r²SCAN with hybrid band edges gives amorphous Sr0.9Ta0.1O1.15 on 4H-SiC (remark: a learned potential made the glass) a hole barrier height of 1.684 eV.

r²SCAN+rVV10 shifted to the HSE06 gap predicts that C₃₈H₃₂F₂N₂Si₂ [#2] has an index of refraction at 22° to the a-axis for a wavelength of 589 nm of 1.73, a refractive index at 589 nm at 18° to the c axis of 1.87 and a refractive index at 589 nm for light polarized at 25° to b of 2.19.

r2SCAN meta-GGA gives Sr₂Pd₄AgIn₃ [#115] an electric field gradient (EFG) Vzz at strontium nuclei of -0.95 ×10²¹ V/m², a Sr-site field-gradient asymmetry parameter of 0.80, a Sr quadrupolar coupling magnitude of 6.98 MHz, a highest pure quadrupole resonance frequency of strontium of 1.10 MHz, an electric field gradient (EFG) Vzz at silver nuclei of 3.86 ×10²¹ V/m² and an Ag-site field-gradient asymmetry parameter of 0.00.

r2SCAN meta-GGA gives BaSrAuGe₃ [#69] a N(EF) including spin-orbit coupling of 0.15 per eV per atom.

rev-vdW-DF2 gives Ru₃CuAl₆ [#5] a N(E) within ~0.4 eV of EF of 0.344 states/eV per atom.

r2SCAN meta-GGA gives Ga₄GeP₂Se [#121] a V/N of 21.9 Å3/atom.

r²SCAN+rVV10 predicts that PbCd₂Cl₆ [#162] has a first-neighbor distance r(Cd–Cl) of 2.62 Å and a first-neighbor distance r(Pb–Cl) of 2.89 Å.

r²SCAN+rVV10 gives C₁₈H₁₇NO₄ [#4] an average electron effective mass of 9.50 m_e.